We ran vdW-DF2 on orthorhombic USeTe in Pnma (remark: another spin order may be lower) and found that its total magnetic moment is 2.02 μB/formula unit.
We ran r2SCAN+rVV10 on orthorhombic PoOBr2 in Cmcm and found that its total magnetic moment is 0.00 μB/formula unit.
We ran r²SCAN on tetragonal TbAgS2 in P-421m (remark: 4f moments left out) and found that its total magnetic moment is 0.00 μB/formula unit.
When orthorhombic NaMg2InS4 in Cmmm is calculated with r²SCAN, the total magnetic moment is 0.00 μB/formula unit.
When monoclinic TlCrP2O7 in P21/c is calculated with r2SCAN+U, the total magnetic moment is 0.00 μB/formula unit.
When NiAs-type VTe is calculated with r2SCANh, the total magnetic moment is 0.00 μB/formula unit.
When monoclinic NiMnP2O7 in C2 is calculated with HSE06, the total magnetic moment is 0.00 μB/formula unit.
We ran PBE+U on tetragonal EuRe4B4 in P42/n (remark: other calculations of this phase find no net moment) and found that its total magnetic moment is 7.04 μB/formula unit.
We ran r2SCAN+U on cubic K2NiXeO6 in Fm-3m and found that its total magnetic moment is 0.00 μB/formula unit.
When Rb2KInH6 in Fm-3m is calculated with r²SCAN, the total magnetic moment is 0.00 μB/formula unit.
We ran r²SCAN on cubic Fe7Ga in Fm-3m and found that its total magnetic moment is 18.89 μB/formula unit.
When rhombohedral Ca2BC2N2(CN) in R3m is calculated with r2SCAN+rVV10, the total magnetic moment is 0.00 μB/formula unit.
When hexagonal Sc6FeAs2 in P-62m is calculated with PBEsol, the total magnetic moment is 0.00 μB/formula unit.
When tetragonal HgSO4 in I-4 is calculated with r2SCANh, the total magnetic moment is 0.00 μB/formula unit.
We ran r²SCAN on tetragonal Fe5Pt3Pd2 in P4/mmm (remark: another spin order may be lower) and found that its total magnetic moment is 17.71 μB/formula unit.
We ran HSE06 on monoclinic Cu2Ga2W3MoO16 in Pc and found that its total magnetic moment is 0.00 μB/formula unit.
When monoclinic Cd4Si2O7F2 in P21/c is calculated with HSE06, the total magnetic moment is 0.00 μB/formula unit.
When Cd3ReO6 in P21/c is calculated with r²SCAN, the total magnetic moment is 0.00 μB/formula unit.
We ran r2SCAN+rVV10 on Y5Hf3N8 in R-3m and found that its total magnetic moment is 0.00 μB/formula unit.
We ran r²SCAN on La2CoRhSi4 in Amm2 and found that its total magnetic moment is 0.00 μB/formula unit.
When Na6Sr4CaCdIn6O18 in C2 is calculated with r²SCAN, the total magnetic moment is 0.00 μB/formula unit.
When monoclinic OsHBr6 in C2/m is calculated with rev-vdW-DF2 (remark: another spin order may be lower), the total magnetic moment is 2.54 μB/formula unit.
When tetragonal Fe2Pt3Ni in P4/mmm is calculated with r2SCAN+rVV10, the total magnetic moment is 8.37 μB/formula unit.
When rhombohedral Sc2NiGaO6 in R3 is calculated with HSE06 (remark: another spin order may be lower), the total magnetic moment is 1.0 μB/formula unit.
When orthorhombic Cs2PtO3 in Immm is calculated with r²SCAN, the total magnetic moment is 0.00 μB/formula unit.
When orthorhombic Ba2SnBi2 in Immm is calculated with r2SCAN+rVV10, the total magnetic moment is 0.00 μB/formula unit.
We ran PBEsol on MnCuPt8 in P4/m (remark: not the ground state) and found that its total magnetic moment is 4.29 μB/formula unit.
When cubic SrCaFeSnO6 in F-43m is calculated with AM05, the total magnetic moment is 3.60 μB/formula unit.
We ran r²SCAN on rhombohedral NaMgF3 in R3c and found that its total magnetic moment is 0.00 μB/formula unit.
We ran PBE+U on inverse spinel CoFe2O4 in Imma and found that its total magnetic moment is 3.00 μB/formula unit.
We ran r²SCAN on tetragonal ZnPt(CN)4 in I4/mmm and found that its total magnetic moment is 0.00 μB/formula unit.
We ran r²SCAN on YPd2B2C in I4/mmm and found that its total magnetic moment is 0.00 μB/formula unit.